Simulation summary

Crystal & Symmetry & Theory & Result \\
\hline
Zr$_{3}$Ti$_{2}$S$_{7}$Se$_{3}$ & No. 156 & rev-vdW-DF2 & unit cell volume 328.1 Å³; number of formula units Z 1 \\
HfSeTe & No. 156 & DFT-LDA & unit cell volume 77.02 Å³; number of formula units Z 1; volume per atom 25.67 Å³ \\
V$_{4}$WSi$_{3}$ & No. 140 & r2SCAN meta-GGA & unit cell volume (Z = 4) 425.3 Å³; volume per atom 13.29 Å³ \\
Si$_{3}$Ge$_{2}$Sn & No. 8 & rev-vdW-DF2 & unit cell volume (24 atoms) 574.9 Å³ \\
Cu$_{8}$Se$_{3}$O & No. 216 & HSE06 hybrid DFT & unit cell volume 1018 Å³; number of formula units Z 4 \\
Ca$_{4}$AsSbO & No. 107 & SevenNet-0+D3(BJ) (machine-learned potential) & unit cell volume (Z = 2) 329.5 Å³ \\
Ag$_{7}$AuIn$_{2}$Sb & No. 8 & MACE-MPA-0 (machine-learned potential) & unit cell volume 429.6 Å³; number of formula units Z 2; volume per atom 19.53 Å³ \\
GaAl$_{2}$P$_{3}$ & No. 119 & GFN1-xTB (tight binding) & unit cell volume (Z = 2) 261.1 Å³ \\
In$_{4}$AlAsSb$_{4}$ & No. 160 & vdW-DF-cx & unit cell volume (hexagonal axes, 30 atoms) 992.1 Å³ \\
C$_{13}$H$_{14}$ClN & No. 4 & r2SCAN+rVV10 & unit cell volume 568.4 Å³; number of atoms in the cell 58 \\
Nb$_{2}$PtAl$_{3}$ & No. 65 & TM & unit cell volume (Z = 2) 188.6 Å³; volume per atom 15.71 Å³ \\
NaCd$_{2}$Ta$_{2}$N$_{5}$ & No. 36 & r2SCAN meta-GGA & unit cell volume 615.2 Å³; number of atoms in the cell 40; volume per atom 15.38 Å³ \\
Ti$_{6}$O & No. 162 & optB86b-vdW+U & unit cell volume (Z = 1) 112.1 Å³ \\
NbS2 & P42/mnm & SevenNet-l3i5 (machine-learned potential) & unit cell volume (6 atoms) 123.3 Å³ \\
W$_{3}$Ge$_{2}$Si$_{4}$ & No. 8 & DFT (PBE) & unit cell volume (Z = 2) 256.6 Å³ \\
B1 scandium mononitride & - & DFT (PBE) & unit cell volume 91.79 Å³; number of atoms in the cell 8 \\
In$_{2}$O$_{3}$ (indium sesquioxide) & No. 60 & DFT-LDA & unit cell volume (20 atoms) 240.8 Å³; volume per atom 12.04 Å³ \\
HgMoO$_{4}$ (mercury(II) molybdate) & No. 88 & rVV10 & unit cell volume (24 atoms) 323.6 Å³ \\
Ga7N3SbAs3 & R3 & HSE06 hybrid DFT & unit cell volume (hexagonal axes, Z = 3) 740.9 Å³ \\
Cu$_{2}$PdCo$_{4}$Pt & No. 123 & DFT (PBEsol) & unit cell volume (Z = 1) 95.23 Å³ \\
Nb$_{12}$TaMo$_{3}$ & No. 38 & SG4 & unit cell volume (Z = 2) 544.7 Å³; volume per atom 17.02 Å³ \\
HgZn$_{5}$Te$_{6}$ & No. 156 & SevenNet-l3i5 (machine-learned potential) & unit cell volume (Z = 1) 368.3 Å³ \\
Ba$_{3}$LaNp$_{2}$O$_{9}$ & No. 8 & r2SCAN meta-GGA & unit cell volume (Z = 2) 526.8 Å³ \\
SnGeSeTe & No. 160 & rVV10 & unit cell volume (hexagonal axes) 351.3 Å³; number of atoms in the cell 12 \\